When the (001) surface of Cu7BeGe (Cm) is calculated with RPBE, the Cl adsorption energy (RPBE) is -1.21 eV, the DFT-RPBE OH adsorption energy is -1.33 eV and the RPBE adsorption energy of Cl relative to that of OH is 0.12 eV. We ran RPBE on a (001) slab of ordered NiGe₀.₂₅Si₀.₇₅ (#6) (slab: large) and found that its Cl adsorption energy (RPBE) is -1.27 eV, its DFT-RPBE OH adsorption energy is -1.12 eV and its RPBE adsorption energy of Cl relative to that of OH is -0.15 eV.